Calculated properties

tetragonal NiPt₂Fe (P4/mmm) was studied in rMS-RPBEl, where its unit cell volume equals 53.43 Å³, its number of formula units Z equals 1 and its volume per atom equals 13.36 Å³.
Within r²SCAN, triclinic CsLi₇P₄O₁₄ (P1̄) is found to have a cell volume of 625.0 Å³ and a number of atoms in the cell of 52.
monoclinic trititanium pentoxide (C2/c) was studied in r2SCAN+U, where its unit-cell volume (Z = 4) equals 416.0 Å³.
Within r²SCAN, trigonal Be₃Li₂GeN₄ (P3̄m1) is found to have a unit-cell volume of 170.4 Å³ and a number of formula units Z of 2.
Within mBEEF, cubic Hg₃CdSe₄ (P4̄3m) is found to have a cell volume of 236.3 Å³, a number of formula units Z of 1 and a volume per atom of 29.53 Å³.
Within MACE-MPA-0 (machine-learned potential), trigonal Nb₃ZrHf₂N₆ (P3m1) is found to have a cell volume V of 137.0 Å³, a number of atoms in the cell of 12 and a volume per atom of 11.42 Å³.
orthorhombic NaLaPbSeTe₂ (Cmcm) was studied in HSE, where its unit cell volume equals 755.3 Å³ and its number of formula units Z equals 4.
Within r²SCAN, monoclinic CrMg₂N₃ (C2/c) is found to have a cell volume (Z = 4) of 263.9 Å³ and a volume per atom of 11.00 Å³.